DFT results

| formula | symmetry | case | functional | remark | result | measured |
|---|---|---|---|---|---|---|
| RbVBr₃ | P6₃/mmc | - | r²SCAN+U+rVV10 | - | distance to the convex hull 0.0 meV atom⁻¹; crystal density 4.22 g/cm3 | - |
| Ru₇Mo₃ | P-6m2 | - | DFT (PBEsol) | - | density of states within about 0.2 eV of the Fermi energy 0.936 states/eV per atom | - |
| Mn₂Au(001) (I4/mmm)/Y₂Ge₂O₇(001) (P4₃2₁2) interface | - | - | r²SCAN+rVV10 | - | shortest film–substrate distance 1.84 angstrom | - |
| cubic InAs | F-43m | - | HSE06+D3 | - | theoretical direct band gap 0.60 eV; theoretical band-gap energy (incl. SOC) 0.47 eV; crystal density 5.76 g/cm3; energy relative to competing phases -219 meV atom⁻¹ | band gap = 0.36 eV (zinc blende), band gap = 0.35 eV (bulk), density = 5.67 g/cm³ (zincblende, 300 K) |
| BaAuSb | P6₃/mmc | hole transport | r²SCAN + spin-orbit coupling | The undoped crystal's own electrons and holes change the coefficient by 10 μV/K or more up to 10²⁰ per cm³ at 300 K, up to 10²⁰ at 600 K and up to 10²⁰ at 900 K, and the second set's often at heavier doping and lower temperature too. Those values, of which some even have their sign reversed, hang on the overlap, and on giving electrons and holes the same relaxation time. r2SCAN can close a real gap | Seebeck coefficient at 600 K and a carrier concentration of 1e+18 cm⁻³ -7 μV/K; Seebeck coefficient at 600 K and a carrier concentration of 1e+19 cm⁻³ -2 μV/K; Seebeck coefficient at 600 K and a carrier concentration of 1e+20 cm⁻³ 21 μV/K; Seebeck coefficient at 600 K and a carrier concentration of 1e+21 cm⁻³ 38 μV/K | - |
| SrMg2S3 | P-3m1 | Li on Sr's site | r²SCAN with HSE06 band edges | - | (+1/-1) transition level above the valence band 0.61 eV; (+1/-1) transition level below the conduction band 2.93 eV | - |
| chalcopyrite CuInTe₂ | - | geometry optimized at the r²SCAN+rVV10 level | HSE06 hybrid DFT | - | theoretical direct band gap 1.02 eV | band gap = 0.97 eV (single crystal, 300 K, direct, n-type, In-annealed, optical absorption) |
| Pd₉ZnIn₂ | P4/mmm | - | r2SCAN meta-GGA | - | free-carrier plasma energy without interband screening 5.05 eV; lowest unscreened intraband plasma energy over electric-field directions 4.91 eV; Q_LSP (−ε′/ε″) at 633 nm 0.42; α_s (opaque sample) 35 %; VLT (10 nm film) 21 %; bandwidth of hyperbolic dispersion 0.00 eV | - |
| ZrTiSi | I4/mmm | - | PET-OMat-S (machine-learned potential) | - | lowest zone-center optical phonon frequency (negative if imaginary) 135.4 1/cm | - |
| Ta₂Nb₃ | I4/mmm | - | PET-OMat-S (machine-learned potential) | - | bulk modulus B_0 175 GPa | - |
| In₇GaSe₈ | - | neutral Ga-on-Se antisite (GaSe) (site 3 of 4) in a sheet, relative to the pure elements, supercell of 32 atoms | r2SCAN meta-GGA | - | formation energy 3.36 eV | - |
| CsAuS | Cmcm | - | r²SCAN+rVV10 | - | energy separation ΔE to the next valence band 1.13 eV | - |